DFT results

G0W0@r²SCAN gives Cs3AgC4 [R-3m] a lowest direct E_g^QP (G0W0 from r2SCAN) of 5.02 eV and a G₀W₀/r²SCAN gap difference E_g(direct) − E_g(fundamental) of 0.25 eV.

G0W0@r²SCAN gives CaO2 [C2/c] (start: r²SCAN) a lowest direct E_g^QP (G0W0 from r2SCAN) of 7.05 eV and a G₀W₀/r²SCAN gap difference E_g(direct) − E_g(fundamental) of 0.68 eV.

G0W0@r²SCAN predicts that NaCaTi2VSiO10 [C2] has a lowest direct E_g^QP (G0W0 from r2SCAN) of 5.00 eV and a G₀W₀/r²SCAN gap difference E_g(direct) − E_g(fundamental) of 0.07 eV.

G0W0@r²SCAN gives PrLuO3 perovskite (remark: 4f levels left out) a lowest direct E_g^QP (G0W0 from r2SCAN) of 6.80 eV and a G₀W₀/r²SCAN gap difference E_g(direct) − E_g(fundamental) of 0.06 eV.

G0W0@r²SCAN predicts that Sr2Sn [Fm-3m] (start: r²SCAN) has a lowest direct E_g^QP (G0W0 from r2SCAN) of 1.18 eV and a G₀W₀/r²SCAN gap difference E_g(direct) − E_g(fundamental) of 0.00 eV.

G0W0@r²SCAN predicts that InGa3Se6 [P1] has a lowest direct E_g^QP (G0W0 from r2SCAN) of 2.24 eV and a G₀W₀/r²SCAN gap difference E_g(direct) − E_g(fundamental) of 0.00 eV.

G0W0@r²SCAN gives Ca2Si [Fm-3m] (start: r²SCAN) a lowest direct E_g^QP (G0W0 from r2SCAN) of 1.34 eV and a G₀W₀/r²SCAN gap difference E_g(direct) − E_g(fundamental) of 0.07 eV. As measured, Ca2Si (Pnma) has a band gap of 0.9 eV (298 K).

G0W0@r²SCAN gives CdS2O7 [P2_1/c] (start: r²SCAN) a lowest direct E_g^QP (G0W0 from r2SCAN) of 7.97 eV and a G₀W₀/r²SCAN gap difference E_g(direct) − E_g(fundamental) of 0.00 eV.

G0W0@r²SCAN predicts that cubic perovskite LiBaF3 (start: r²SCAN) has a lowest direct E_g^QP (G0W0 from r2SCAN) of 10.87 eV and a G₀W₀/r²SCAN gap difference E_g(direct) − E_g(fundamental) of 0.00 eV. In experiments on LiBaF3 (Pm-3m), the band gap is 9.8 eV.

G0W0@r²SCAN predicts that betaII-Li2ZnSiO4 has a lowest direct E_g^QP (G0W0 from r2SCAN) of 7.27 eV and a G₀W₀/r²SCAN gap difference E_g(direct) − E_g(fundamental) of 0.04 eV.

G0W0@r²SCAN predicts that CaYPS [P4/mmm] has a lowest direct E_g^QP (G0W0 from r2SCAN) of 0.69 eV and a G₀W₀/r²SCAN gap difference E_g(direct) − E_g(fundamental) of 0.00 eV.

G0W0@r²SCAN gives RhBO3 [R-3c] a lowest direct E_g^QP (G0W0 from r2SCAN) of 2.81 eV and a G₀W₀/r²SCAN gap difference E_g(direct) − E_g(fundamental) of 0.04 eV.

G0W0@r²SCAN gives Li(NH3)Cl [Cmc21] (start: r²SCAN) a lowest direct E_g^QP (G0W0 from r2SCAN) of 8.69 eV and a G₀W₀/r²SCAN gap difference E_g(direct) − E_g(fundamental) of 0.00 eV.

G0W0@r²SCAN gives CaZn2P2 [P-3m1] a lowest direct E_g^QP (G0W0 from r2SCAN) of 2.03 eV and a G₀W₀/r²SCAN gap difference E_g(direct) − E_g(fundamental) of 0.26 eV.

G0W0@r²SCAN predicts that vacancy-ordered double perovskite Cs2TeCl6 (start: r²SCAN) has a lowest direct E_g^QP (G0W0 from r2SCAN) of 4.66 eV and a G₀W₀/r²SCAN gap difference E_g(direct) − E_g(fundamental) of 0.24 eV.

G0W0@r²SCAN predicts that layered LiRhO2 [R-3m] has a lowest direct E_g^QP (G0W0 from r2SCAN) of 3.16 eV and a G₀W₀/r²SCAN gap difference E_g(direct) − E_g(fundamental) of 0.02 eV.

G0W0@r²SCAN gives ZrTaN3 [Pnma] (start: r²SCAN) a lowest direct E_g^QP (G0W0 from r2SCAN) of 1.93 eV and a G₀W₀/r²SCAN gap difference E_g(direct) − E_g(fundamental) of 0.00 eV.

G0W0@r²SCAN gives ZnBe3ReN5 [Cc] a lowest direct E_g^QP (G0W0 from r2SCAN) of 2.35 eV and a G₀W₀/r²SCAN gap difference E_g(direct) − E_g(fundamental) of 0.07 eV.

G0W0@r²SCAN predicts that PdIn2S4 [I4/m] (start: r²SCAN) has a lowest direct E_g^QP (G0W0 from r2SCAN) of 3.05 eV and a G₀W₀/r²SCAN gap difference E_g(direct) − E_g(fundamental) of 0.08 eV.

G0W0@r²SCAN predicts that PmTaO4 [P2_1/c] (start: r²SCAN) (remark: 4f levels left out) has a lowest direct E_g^QP (G0W0 from r2SCAN) of 5.82 eV and a G₀W₀/r²SCAN gap difference E_g(direct) − E_g(fundamental) of 0.14 eV.

G0W0@r²SCAN gives spinel CdIn2Se4 a lowest direct E_g^QP (G0W0 from r2SCAN) of 1.40 eV and a G₀W₀/r²SCAN gap difference E_g(direct) − E_g(fundamental) of 0.14 eV. In experiments on CdIn2Se4 (β), the smallest direct gap is 1.49 eV (300 K, unpolarized, absorption).

G0W0@r²SCAN gives K2Zn3SiAs4 [C222] a lowest direct E_g^QP (G0W0 from r2SCAN) of 1.23 eV and a G₀W₀/r²SCAN gap difference E_g(direct) − E_g(fundamental) of 0.00 eV.

G0W0@r²SCAN gives RhPSe [P213] a lowest direct E_g^QP (G0W0 from r2SCAN) of 2.09 eV and a G₀W₀/r²SCAN gap difference E_g(direct) − E_g(fundamental) of 0.28 eV.

G0W0@r²SCAN predicts that K2TiS3 [C2/c] has a lowest direct E_g^QP (G0W0 from r2SCAN) of 2.60 eV and a G₀W₀/r²SCAN gap difference E_g(direct) − E_g(fundamental) of 0.00 eV.

G0W0@r²SCAN predicts that β-Li5AlO4 has a lowest direct E_g^QP (G0W0 from r2SCAN) of 8.42 eV and a G₀W₀/r²SCAN gap difference E_g(direct) − E_g(fundamental) of 0.05 eV.

G0W0@r²SCAN predicts that CsAgC2 [P4_2/mmc] has a lowest direct E_g^QP (G0W0 from r2SCAN) of 4.46 eV and a G₀W₀/r²SCAN gap difference E_g(direct) − E_g(fundamental) of 0.00 eV.

G0W0@r²SCAN predicts that Ge3SiO8 [C2/m] (start: r²SCAN) has a lowest direct E_g^QP (G0W0 from r2SCAN) of 5.31 eV and a G₀W₀/r²SCAN gap difference E_g(direct) − E_g(fundamental) of 0.00 eV.

G0W0@r²SCAN predicts that CsGaSe2-mC16 (start: r²SCAN) has a lowest direct E_g^QP (G0W0 from r2SCAN) of 4.39 eV and a G₀W₀/r²SCAN gap difference E_g(direct) − E_g(fundamental) of 0.03 eV.

G0W0@r²SCAN predicts that monoclinic InSe [C2/m] (start: r²SCAN) has a lowest direct E_g^QP (G0W0 from r2SCAN) of 2.05 eV and a G₀W₀/r²SCAN gap difference E_g(direct) − E_g(fundamental) of 0.33 eV. Measurements on InSe (layered) find a smallest direct gap of 1.42 eV (optical).

G0W0@r²SCAN gives Ba3WO5Cl2 [Imm2] a lowest direct E_g^QP (G0W0 from r2SCAN) of 5.54 eV and a G₀W₀/r²SCAN gap difference E_g(direct) − E_g(fundamental) of 0.00 eV.

G0W0@r²SCAN predicts that YP12I3 [P-1] (start: r²SCAN) has a lowest direct E_g^QP (G0W0 from r2SCAN) of 1.01 eV and a G₀W₀/r²SCAN gap difference E_g(direct) − E_g(fundamental) of 0.00 eV.

G0W0@r²SCAN gives CaSb2O6 [P63/mcm] a lowest direct E_g^QP (G0W0 from r2SCAN) of 5.85 eV and a G₀W₀/r²SCAN gap difference E_g(direct) − E_g(fundamental) of 0.44 eV.